According to r2SCAN+rVV10, Rb₄AgBr₅ (space group I4) has an energy above hull (E_hull) of 54 meV/atom, an E_coh of 3.02 eV/atom and a ρ of 3.87 g cm⁻³.

According to r2SCAN+U+rVV10, Mo₂NCl₇ (space group P1̄) has a shear modulus of 6.0 GPa, a Young's modulus (Y) of 15.5 GPa, a Poisson's ratio (μ) of 0.29, a ρ of 2.93 g cm⁻³, a bulk modulus B of 11.5 GPa and a universal elastic anisotropy index of 1.2.